Computed values

We ran r²SCAN on CrMn4Rh10Ga5 in R-3m and found that its DOS at the Fermi level is 0.28 per eV per atom.

When CrAsS<sub>4</sub> in C2/m is calculated with r2SCAN+rVV10, the enthalpy of formation is -0.52 eV atom⁻¹.

We ran r²SCAN on Na<sub>2</sub>MoO<sub>3</sub>(SeO<sub>3</sub>) in P2<sub>1</sub>3 and found that its lattice vibrational free energy at 50 K is 65 meV per atom, its lattice vibrational free energy at 100 K is 63 meV per atom, its lattice vibrational free energy at 200 K is 51 meV per atom, its lattice vibrational free energy at 298 K is 32 meV per atom, its lattice vibrational free energy at 600 K is -64 meV per atom and its lattice vibrational free energy at 1000 K is -246 meV per atom.

We ran PBEsol + SOC on ScNi4Sn in F-43m and found that its unscreened plasma energy ħω_pl is 2.8 eV, its Fermi velocity v<sub>F</sub> (rms) is 0.25 ×10⁶ m/s, its DOS at E<sub>F</sub> summed over both spin channels is 0.65 per eV per atom, its λ<sub>e</sub>-ph is 0.39, its electron–phonon transport coupling constant λ<sub>tr</sub> is 0.39 and its λ<sub>tr</sub>-weighted median phonon energy is 12 meV.

When CaAu2InAl in P4/nmm is calculated with r²SCAN, the color coordinate L* is 88, the a* coordinate in CIELAB color space is -4, the CIE b* is 6 and the C* is 7.

We ran MS2 on TiGe in Imm2 (constrained to the SnGe lattice) and found that its net magnetization is 0.73 μB per atom.

When In3B2Sb5 in I-4m2 is calculated with r²SCAN, the crystal density is 5.861 g/cm³, the average nearest-neighbour interatomic distance is 2.591 Å, the unit-cell edge length a is 4.209 Å, the cell length c is 31.18 Å and the mean distance between the indium site and the 4 closest atoms is 2.770 Å.

We ran r2SCAN+rVV10 on ordered Cs<sub>2</sub>ZnSn<sub>0.5</sub>Ge<sub>0.5</sub>Te<sub>4</sub> in Cc and found that its shear modulus μ is 7 GPa and its modulus of elasticity is 19 GPa.

We ran r²SCAN on Y3Ir8In in R3m and found that its N(E<sub>F</sub>) including spin-orbit coupling is 0.86 per eV per atom.

When Tm(OH)<sub>2</sub>Cl in Pnma is calculated with r2SCAN+rVV10, the C<sub>11</sub> is 99.8 GPa, the C<sub>12</sub> is 44.1 GPa, the C<sub>13</sub> is 20.4 GPa, the C<sub>22</sub> is 170 GPa, the C<sub>23</sub> is 57.6 GPa and the C<sub>33</sub> is 115 GPa.

We ran r2SCAN with HSE06 band edges on Cr on Si's site in zinc-blende GeSi in F-43m (in the growth that favours it most) (remark: further charges may be stable) and found that its formation energy E<sub>f</sub> of the defect with charge 0 for a Fermi level at the top of the valence band is 2.72 eV, its formation energy E<sub>f</sub> of the defect with charge -1 for a Fermi level at the top of the valence band is 3.41 eV and its formation energy E<sub>f</sub> of the defect with charge -2 for a Fermi level at the top of the valence band is 4.72 eV.

When Ca<sub>2</sub>Ir<sub>2</sub>ZnGe<sub>3</sub> in Cm is calculated with r²SCAN, the bulk modulus is 69 GPa.

We ran r2SCAN+rVV10 on C<sub>7</sub>H<sub>7</sub>BrN<sub>2</sub>S in P-1 and found that its Br quadrupolar coupling constant C<sub>Q</sub> (absolute value) is 547 MHz and its highest nuclear quadrupole resonance frequency of bromine is 274 MHz.

We ran r2SCAN+rVV10 on C<sub>6</sub>H<sub>14</sub>Cl<sub>2</sub>CuN<sub>6</sub>O<sub>4</sub> in P2<sub>1</sub>/c and found that its average Bader volume of Cu is 12.0 Å^3, its average Bader volume of C is 5.4 Å^3, its average Bader volume of O is 15.7 Å^3, its average Bader volume of N is 15.2 Å^3, its average Bader volume of H is 3.5 Å^3 and its average Bader volume of Cl is 30.8 Å^3.

We ran r2SCAN+rVV10 on Y<sub>2</sub>AlTe in Cmcm and found that its color coordinate L* is 68, its a* coordinate in CIELAB color space is 4, its CIE b* is 10 and its C* is 10.

When CsMnRuCl6 in P312 is calculated with r2SCAN+U+rVV10, the hull distance is 54 meV per atom and the crystal density is 3.08 g/cm³.

We ran r2SCAN+rVV10 on Ba<sub>3</sub>MnPuS<sub>6</sub> in R-3c and found that its bare plasma frequency ω<sub>pl</sub> is 0.56 eV, its Fermi velocity v<sub>F</sub> (rms) is 0.93 ×10⁵ m/s, its ρ<sub>0λ</sub> product is 208 ×10⁻¹⁶ Ω m², its smallest intraband plasma frequency is 0.37 eV, its highest plasma frequency ω<sub>p</sub> in any direction is 0.81 eV and its product of resistivity and electron mean free path along the most favourable axis is 106 ×10⁻¹⁶ Ω m².

When HfSb in Cmcm is calculated with BEEF-vdW (remark: doubtful: it includes the strain energy of another functional's geometry), the enthalpy of formation is -0.48 eV atom⁻¹.

We ran r2SCAN with HSE06 band edges on N on S's site in Ag3PS4 in Pmn21 (site 2a at 0 0.08 0.6, in the growth that favours it most) and found that its formation energy with the Fermi level at midgap is 1.88 eV.

We ran r²SCAN on Co<sub>2</sub>CuGe<sub>2</sub> in Pmma and found that its bulk resistivity times mean free path, ρ<sub>0λ</sub> is 11.7 10⁻¹⁶ Ω m², its (ρλ)_min (best transport axis) is 6.5 10⁻¹⁶ Ω m², its product of bulk resistivity and mean free path along the least favourable axis is 28.0 10⁻¹⁶ Ω m² and its transport spin polarization (negative if minority spins dominate) is 5 %.

In experiments on ZnSe (F-43m), the band gap is 2.7 eV (bulk). When ZnSe in P6<sub>4</sub>22 is calculated with HSEsol, the theoretical band gap is 1.71 eV.

When V<sub>3</sub>Mn<sub>2</sub>Ni in P4/mmm is calculated with r²SCAN (remark: may be wrong, to judge by measurements), the Curie point is 2120 K, the magnetic transition temperature (MFA) is 3090 K, the Curie-Weiss temperature θ<sub>CW</sub> is -4830 K and the spin-wave bandwidth is 896 meV.

We ran r2SCAN+rVV10 on YSn<sub>2</sub>Bi in P4/mmm and found that its enthalpy of formation is -0.41 eV atom⁻¹.

We ran Boltzmann equation in r2SCAN on Ra<sub>3</sub>Cr<sub>2</sub>S<sub>6</sub> in R-3c and found that its fraction of the phonon thermal conductivity carried by interband tunneling at 300 K (r2SCAN BTE) is 11.44 % and its r2SCAN average phonon linewidth-to-frequency ratio at 300 K is 2.3 %.